| Crystal | Symmetry | Theory | Result |
|---|---|---|---|
| TlCrSn2Cl8 | P-1 | r2SCAN+U+rVV10 | magnetic moment per atom 0.2 μB/atom |
| ZrCu4Al8 | I4/mmm | r2SCAN | principal component of the electric field gradient at the zirconium site -1.09 ×10²¹ V/m²; asymmetry parameter η of the Zr EFG tensor 0.00; magnitude of CQ(Zr) 4.64 MHz; highest-frequency Zr NQR line 1.39 MHz; principal component of the electric field gradient at the copper site -1.96 ×10²¹ V/m²; asymmetry parameter η of the Cu EFG tensor 0.40 |
| TaNb4In | C2/m | r2SCAN | imaginary part of the dielectric constant due to interband transitions at 3 eV 17; imaginary part of the dielectric constant due to interband transitions at 5 eV 14 |
| Ba2F5 | Ibam | SOGGA | E_f -3.3 eV/atom |
| SrAu2SiS4 | I222 | LDA | hole effective mass mh* harmonically averaged over directions 0.584 m_e |
| C11H8O4 | P-1 | r2SCAN+rVV10 | electron density-of-states effective mass 4.6 m_e; Nc at 300 K 2.5e+20 cm⁻³; E_CB2 − E_CB1 0.02 eV; hole mass 6.3 m_e; valence-band density-of-states effective mass 6.9 m_e; valence band effective density of states Nv at 300 K 4.5e+20 cm⁻³ |
| C14H14ClNO4 | P-1 | HSE06 | calculated direct band gap 2.73 eV; calculated band gap including spin-orbit coupling 2.69 eV |
| Au5In3 | Cmcm | r2SCAN | g(EF) 0.27 per eV per atom |